Calculated properties

formula, space group, method, remark, result
TiCu2O3, Fd-3m, HSE06, -, net magnetic moment 0.00 μB per formula unit
NbCBr, Pmmn, r2SCAN+D4, -, net magnetic moment 0.00 μB/formula unit
NpK2O2Br4, C2/m, r2SCAN+rVV10, -, magnetic moment 0.00 μB per formula unit
full-Heusler MnRh2Ge, -, PBE+D3, in its own antiferromagnetic order, net magnetic moment 0.00 μB per formula unit
Cu5Rb2Te5, Cmcm, r2SCAN, -, total spin moment per formula unit 0.00 μB
MnFe2, P-3m1, PBEsol+SOC, another spin order may be lower, total magnetic moment 4.91 μB/formula unit
Zn3CaS4, Cmc21, r2SCAN, -, magnetic moment 0.00 μB/formula unit
AlRh2Si, Fm-3m, PBE, -, total magnetization 0.00 μB per formula unit
PbGeS3, P21/c, r2SCAN+rVV10, -, net magnetic moment 0.00 μB/formula unit
Zn2CoGa3O8, R-3m, r2SCAN, -, total magnetization 0.00 μB per formula unit
Sc2MgS4, Imma, HSE06, -, total magnetization per formula unit 0.00 μB
AlLa2, P-62m, r2SCAN, -, net magnetic moment 0.97 μB/formula unit
VTl2CS, P-6m2, LDA, -, total magnetic moment 0.02 μB per formula unit
AlCu4La, Cmmm, r2SCAN, -, magnetic moment 0.00 μB per formula unit
Sr3NpO6, R-3, r2SCAN+U, -, net moment per formula unit 0.00 μB
Sn7HfCd8Cu16Te32, I-42m, r2SCAN+rVV10, -, magnetic moment 0.00 μB per formula unit
Ni4PdCoFe2, Pmmm, LDA, another spin order may be lower, total spin moment per formula unit 10.07 μB
FeLi2O2, Immm, HSE06, other calculations of this phase find no net moment, total spin moment per formula unit 2.0 μB
Na3ErCl6, P-3c1, r2SCAN, 4f moments left out, total spin moment 0.00 μB/formula unit
Gd2Pb2O7 pyrochlore, -, r2SCAN, -, net magnetic moment 0.00 μB/formula unit
Mo3KN4, P-3m1, r2SCAN, -, magnetic moment 0.00 μB per formula unit
RhRuMnV, F-43m, r2SCAN, -, total magnetization 4.91 μB per formula unit
MnMgB3O7, Cmme, r2SCAN, another spin order may be lower, total spin moment 4.00 μB/formula unit
GaInTeO6, P312, BEEF-vdW, -, net moment 0.00 μB/formula unit
SrTeO3, P1, r2SCAN, -, total magnetization per formula unit 0.00 μB
Nb2HfC2, R3m, r2SCAN, -, total magnetic moment per formula unit 0.00 μB
AlMn8Zr2Hf, P3m1, r2SCAN, -, total spin moment per formula unit 0.00 μB
TlAs, C2/m, r2SCAN, -, net magnetic moment 0.00 μB per formula unit
Cu2P2O7, P-1, r2SCAN+rVV10, -, magnetic moment per formula unit 0.00 μB
CuNaO, I4/mmm, r2SCAN+U, -, total magnetic moment per formula unit 0.00 μB
Cs3TlBr4, I41/amd, r2SCAN+rVV10, -, net moment 0.00 μB/formula unit
RuGa16La7O36, P1, r2SCAN, the magnetic order is undecided, magnetic moment 1.00 μB per formula unit